Pr3Al4AmO12 (space group C2); r²SCAN; electron DOS mass mde: 5.9 m_e; effective conduction band density of states (300 K): 3.6e+20 cm^-3; CB1–CB2 separation within the CBM spin channel: 2.93 eV; absolute energy difference between the majority- and minority-spin conduction band edges: 2.21 eV; mh*: 3.0 m_e; density of states effective mass of holes: 2.6 m_e
hexagonal PdKCsGe2 (space group P-6m2), (10-10) biaxial strain, ε∥ = +2%, ε⊥ = 0; r²SCAN; softest optical mode frequency at q = 0 (negative if unstable): 22.11 1/cm
rhombohedral PbNa2GeCl6 (space group R3); r2SCAN+rVV10; first-neighbor distance r(Ge–Cl): 2.49 Å; first-neighbor distance r(Na–Cl): 2.69 Å; first-neighbor distance r(Pb–Cl): 2.77 Å
Mn2FeNi (space group P4mm); r²SCAN; Im ε_inter at ħω = 0.5 eV: 98; Im ε_inter at ħω = 0.75 eV: 71; Im ε_inter at ħω = 1 eV: 51; Im ε_inter at ħω = 1.25 eV: 42; Im ε_inter at ħω = 1.5 eV: 32; Im ε_inter at ħω = 2 eV: 24
orthorhombic CeTe2 (space group Immm); r2SCAN+rVV10; nearest-neighbour spacing d(Te–Te): 3.03 Å; first-neighbor distance r(Ce–Te): 3.12 Å
La6Ir3P (space group P21/m); r²SCAN; plasma frequency: 1.61 eV; rms band velocity at the Fermi level: 2.37 ×10⁵ m/s; ρ0λ product: 49.1 ×10⁻¹⁶ Ω m²; lowest plasma frequency ωp: 1.39 eV; highest plasma frequency ωp in any direction: 1.79 eV; product of resistivity and electron mean free path along the most favourable axis: 40.0 ×10⁻¹⁶ Ω m²
MgCu2-type Fe2Zr, neutral Zr-site vacancy, Zr-rich; r²SCAN; defect formation energy: 3.31 eV
Sn(SeO3)2 (space group P21/c); r²SCAN; specific isochoric heat capacity cv at T = 298 K: 0.449 kJ/(kg K)
tetragonal NpPrLi2O2Se2 (space group P4mm); r²SCAN (remark: 4f levels left out); hull distance: 18 meV atom⁻¹; ρ: 6.60 g/cm^3; net magnetic moment excluding 4f moments: 0.00 μB per formula unit
CaIr6Al12 (space group R-3m); r²SCAN; unscreened Drude plasma energy: 3.55 eV; smallest principal Drude plasma energy ħω_p: 3.32 eV; lowest plasmon frequency: 18.63 eV; solar absorptance αs (opaque): 48 %; fraction of daylight transmitted by a 10-nm-thick film: 34 %; hyperbolic bandwidth: 0.00 eV
Sc2Ge0.2Si1.8O7 (space group C2/m), random alloy; HSE06; computed band gap with SOC: 6.40 eV; computed min. direct gap: 6.59 eV; computed Eg bowing factor: 0.08 eV
tetragonal In2CuPS2 (space group I-4m2), (116) surface plane, InS-terminated, with CuP beneath; r²SCAN; surface energy: 0.57 J/m^2
rhombohedral HgBa3Na2Po2Te2 (space group R-3m); r2SCAN+rVV10; shear modulus μ: 16 GPa; Young's modulus (Y): 41 GPa
orthorhombic RbLi6B2O6F (space group Pnma), (100) surface plane, Li4O2-terminated, with F beneath, from the bulk band edges; HSE06; valence band maximum below the vacuum level: 5.58 eV
tetragonal Zn2OSe (space group I-42d); r²SCAN; m* of holes parallel to the (001) plane: 4.8 m_e; hole effective mass along c: 0.86 m_e
GaSiP (space group Imm2); TASK; computed Eg: 1.65 eV
triclinic At4Cl (space group P1); r2SCAN+rVV10; formation energy from the elements: -0.07 eV/atom
tetragonal PuAg2CaS4 (space group I-4m2); r²SCAN; total magnetic moment per atom: 0.53 Bohr magnetons per atom
tetragonal IrRuSc4 (space group I422), under 4 GPa pressure; HSEsol; computed Eg: 0.00 eV
monoclinic NpBa2Rb2O6 (space group C2/m); r2SCAN+U; hull distance: 21 meV atom⁻¹; ρ: 5.31 g/cm^3
hexagonal ordered RbCd0.5Zn0.5P (space group P-6m2); r2SCAN+rVV10; zz component of the Rb electric-field-gradient tensor in its principal axis system: -4.96 ×10²¹ V/m²; asymmetry parameter η of the Rb EFG tensor: 0.00; absolute value of eQV_zz/h at the rubidium nucleus: 16.0 MHz; highest NQR transition frequency for Rb: 8.01 MHz; zz component of the Cd electric-field-gradient tensor in its principal axis system: 29.9 ×10²¹ V/m²; asymmetry parameter η of the Cd EFG tensor: 0.00
monoclinic C10H6CdN10O6 (space group C2/c); r2SCAN+rVV10; first-neighbor distance r(C–H): 1.08 Å; first-neighbor distance r(O–N): 1.23 Å; nearest-neighbour spacing d(N–N): 1.30 Å; first-neighbor distance r(C–N): 1.33 Å; first-neighbor distance r(Cd–O): 2.40 Å
TiNiAs (space group P-62m); r²SCAN; largest spin magnetic moment in an atom-centered sphere: 0.59 μB
tetragonal CdCaTl2F6 (space group P4/mmm); r²SCAN; mean atomic volume: 17.3 Å³/atom